DFT results

According to HSE06, BiNiSc2O6 (R3) has a computed band gap of 1.07 eV.
At the HISS+SOC level, thoreaulite (SnTa<sub>2</sub>O<sub>6</sub>) shows a computed band gap of 3.39 eV.
At the r²SCAN level, In<sub>3</sub>GaAl<sub>2</sub>N<sub>6</sub> (P3m1, no. 156) shows a computed band gap of 0.84 eV.
At the HSE06 level, RbBa<sub>2</sub>NpS<sub>5</sub> (Immm, no. 71) shows a computed band gap of 1.44 eV.
According to HSE06, TiVSe<sub>4</sub> (P2/m, no. 10) has a computed band gap of 0.00 eV.
According to r²SCAN+rVV10, Sn<sub>3</sub>Te<sub>2</sub>Cl<sub>2</sub> (C2/m, no. 12) has a computed band gap of 0.17 eV.
According to HSE06, NaBC (P-6m2, no. 187) has a computed band gap of 0.92 eV.
At the HSE06 level, CsNiHfS<sub>3</sub> (P-1, no. 2) shows a computed band gap of 1.55 eV.
At the PBEsol0 level, ThOsH6 (R-3m) (at 4 GPa) (remark: doubtful: the step to a band edge, which was taken from another method's bands, may not hold here) shows a computed band gap of 3.92 eV.
At the HSE06 level, CsK<sub>2</sub>Rb<sub>2</sub>F<sub>5</sub> (C2/m, no. 12) (-3% uniaxial strain parallel to [001]) shows a computed band gap of 7.71 eV.
According to r²SCAN, Mn<sub>2</sub>Fe<sub>5</sub> (P-1, no. 2) has a computed band gap of 0.00 eV.
At the r²SCAN+rVV10 level, BaLaCuS<sub>3</sub> (Cmcm, no. 63) shows a computed band gap of 1.55 eV.